Calculated properties

r2SCAN shifted to the HSE06 gap gives TiTe3O8 (space group Ia-3) an E$_{onset}$ (direct absorption, α = 10/μm) of 4.30 eV, an α at 589 nm (direct transitions only) of 0.00 per μm and a maximum theoretical PV efficiency for a 0.5-micrometer-thick absorber (direct absorption only) of 0.0 %. r2SCAN meta-GGA gives the (10-11) surface plane of hexagonal plutonium trihydride (space group P6$_3$/mmc, #194) (H-terminated, with 2 H beneath) a magnetic moment within the atomic spheres of the uppermost Pu atoms of 4.19 Bohr magnetons. PBEsol+DMFT gives CoIn$_4$Cu$_5$ (space group P3m1, #156) a maximum PM-phase persistent d-shell moment of 1.557 Bohr magnetons and a largest instantaneous d-shell magnetic moment of 1.824 Bohr magnetons. r2SCAN meta-GGA predicts that ordered Mg$_{0.25}$Zn$_{0.75}$Al$_3$ (space group P4/mmm, #123) has an unscreened Drude plasma energy of 10.33 eV, a lowest of the three principal unscreened plasma energies of 9.97 eV, a lowest volume plasmon energy E$_p$ of 15.45 eV, a −Re(ε)/Im(ε) at a wavelength of 633 nm of 1.1, a total solar absorptance of an opaque surface of 11 % and a visible transmittance T$_{vis}$ at a film thickness of 10 nm of 8 %. r2SCAN meta-GGA predicts that Eu(SO$_4$)(OH) (space group P2$_1$/c, #14) has a calculated band gap of 0.43 eV. r2SCAN+rVV10 with HSE06 band edges predicts that C on O's site in o'-P2O5 (space group Pnma) (site 8d at 0.13 0.0 0.29) has a transition level ε(-/2-) measured from the VBM of 5.04 eV and a transition level ε(-/2-) measured down from the CBM of 2.40 eV. r2SCAN+rVV10 gives LiPd$_2$ScTe$_2$ (space group I-42d, #122) a ρ$_{calc}$ of 6.90 g/cc, a signed distance to the hull of all other phases (positive above) of 14 meV/atom and an E$_{coh}$ per atom of 4.28 eV/atom. r2SCAN meta-GGA gives CaCu5-type SrCu5 (space group P6/mmm) a ρ(300 K) of 10.0 μΩ-cm. r2SCAN with spin–orbit coupling predicts that K2GeSe2S (space group C2/m) has a valence-band spin splitting Δ$_v$ of 0.00 meV, a linear-in-k valence-band spin-splitting parameter of 0.00 eV Å, a conduction-electron spin splitting of 0.00 meV and a conduction band spin splitting parameter α$_c$ of 0.00 eV Å. GGA-PBEsol gives Ag$_3$SnF$_7$ (space group Cm, #8) an a-axis lattice constant of 7.637 Å, a c-axis length of 6.213 Å, a ρ$_{calc}$ of 6.116 g/cc, a mean NN distance of 2.123 Å, an angle between the a and c axes of the conventional cell of 120.1 deg and a shortest Ag–neighbor distance in the first coordination shell of 2.250 Å. GGA-PBEsol gives ZnGaSn (space group Fmmm, #69) a volume per atom of 20.1 Å³ per atom. r2SCAN meta-GGA gives the (110) surface plane of Bi$_6$Cr$_2$O$_{15}$ (space group Ccc2, #37) (NM calculation) a surface formation energy of 0.37 J/m^2. v2-sregTM predicts that Co$_2$PtSiGe (space group Amm2, #38) (at p = 2 GPa) has a net spin moment of 0.00 Bohr magnetons per atom. r2SCAN+rVV10 predicts that C-Si-N glass (31 at.% Si and 18 at.% N, balance C, density 2.903 g/cm³) (remark: a learned potential made the glass) has a harmonic specific heat at 500 K of 1.05 kJ/(kg K) and a harmonic specific heat at 600 K of 1.14 kJ/(kg K). HSE06 hybrid DFT predicts that a random alloy of Lu0.875Sc0.125VO4 (space group I41/amd) has a calculated band gap of 4.43 eV. r2SCAN+U predicts that Sr$_3$CrV$_2$O$_9$ (space group P-3m1, #164) has a Re(ε) at 633 nm of 7.8 and an ε$_2$ at 633 nm of 0.14. r2SCAN meta-GGA gives Pd$_2$Cu$_2$InSn (space group I4mm, #107) a lowest q = 0 optical phonon frequency ν$_{opt}$ (minus sign if imaginary) of 71.04 cm-1. MACE-MPA-0 (machine-learned potential) predicts that V$_4$Ni$_2$P$_3$ (space group Amm2, #38) has a bulk elastic modulus of 191 GPa. HSE06 hybrid DFT predicts that C replacing Sn in Ba$_3$Sn$_2$ (space group P4$_3$2$_1$2, #96) has a transition level ε(+/0) measured from the VBM of 0.30 eV and a transition level ε(+/0) measured down from the CBM of 0.45 eV. r2SCAN meta-GGA gives Al$_4$GeS$_7$ (space group Pmn2$_1$, #31) a frequency of the highest polar LO mode of 553 cm-1. r2SCAN+D3(BJ) predicts that Zn2SnGeP4 (space group I-4) has a static dielectric constant ε$_0$ of 12.4. r2SCAN+U predicts that Ca$_3$CoScO$_6$ (space group R-3c, #167) (evaluated at temperature T = 600 K) has a median MFP of heat-carrying phonons of 8.4 nm, a κ-weighted median phonon speed of 4.2 km s⁻¹ and a κ-weighted median phonon relaxation time of 2.0 ps. r2SCAN meta-GGA predicts that Cu$_3$O$_2$F$_2$ (space group P2$_1$/c, #14) (remark: without LO-TO splitting) has a maximum zone-center phonon frequency (no LO-TO splitting) of 625 cm-1. r2SCAN with HSE06 band edges gives a vacant H site in RbH$_2$PO$_2$ (rubidium hypophosphite) (space group Pnma, #62) (4c site (-0.02, 0.25, 0.55)) (remark: From another starting structure this defect rearranged the whole cell, so a lower form exists, its energies are upper limits, and its levels may be wrong) a ZPL position for hole capture by a center of charge -1 of 4.35 eV, a Franck–Condon shift for hole capture at charge -1 of 1.27 eV, a mean energy of the phonons coupled to hole capture by a centre of charge -1 of 88 meV, a classical barrier ΔE$_b$ for non-radiative hole capture in the -1 charge state of 1.87 eV, a peak emission energy E$_{em}$ for hole capture at charge -1 (if radiative) of 3.08 eV and a full width at half maximum of the emission band at room temperature for hole capture at charge -1 of 0.81 eV.